DFT results

When Ba₇PtB₆O₁₈ in R3̄ is calculated with r2SCAN, the cV(298 K) is 0.366 J/g·K.